Simulation summary

formula & space group & method & unit cell volume (Z = 2) [Å³] \\
\hline
cubic intermetallic Ta$_{3}$Ag & Pm-3n & r²SCAN & 141.7 \\